| Formula | Space group | System | Functional | Remark | Result |
|---|---|---|---|---|---|
| monoclinic GaFe₂As₂ | Pm, No. 6 | - | DFT (r2SCAN) | - | crystal density 5.96 g/cm3; energy above the convex hull of competing phases 263 meV atom⁻¹; cohesive energy E_c 3.55 eV per atom; electronic DOS g(E_F) 0.45 per eV per atom |
| cubic RaAt₂ | Fm3̄m, No. 225 | - | r2SCAN+rVV10 | - | V/N 53.5 A^3/atom |
| tetragonal RuTa₂Ti | I4/mmm, No. 139 | - | DFT (r2SCAN) | - | V/N 16.4 A^3/atom |
| rhombohedral Mo₃TeS₈ | R3̄m, No. 166 | - | rVV10 | - | V/N 20.9 A^3/atom |
| monoclinic Cr₂Mo₂V₃ | C2/m, No. 12 | - | DFT (r2SCAN) | - | elastic constant C46 -5.2 GPa |
| Au0.746Rh0.254 | Fm-3m | random alloy | DFT (r2SCAN) | - | average Au–Au nearest-neighbor distance 2.88 Å; average nearest-neighbor distance d(Au–Rh) 2.85 Å; average Rh–Rh nearest-neighbor distance 2.77 Å |
| orthorhombic GaLa₃O₆ | Cmc2₁, No. 36 | hole-type charge carriers | r2SCAN + spin-orbit coupling | The holes are so heavy that they may hop rather than move in bands, which the calculation assumes | Seebeck coefficient (1e+18 cm⁻³ doping, 300 K) 721 μV/K; Seebeck coefficient (1e+19 cm⁻³ doping, 300 K) 523 μV/K; Seebeck coefficient (1e+20 cm⁻³ doping, 300 K) 325 μV/K; Seebeck coefficient (1e+21 cm⁻³ doping, 300 K) 133 μV/K |
| triclinic C₅H₄BaN₂O₅ | P1̄, No. 2 | - | r2SCAN+rVV10 | - | E_hull 152 meV atom⁻¹; cohesive energy E_c 5.34 eV per atom; crystal density 2.85 g/cm3 |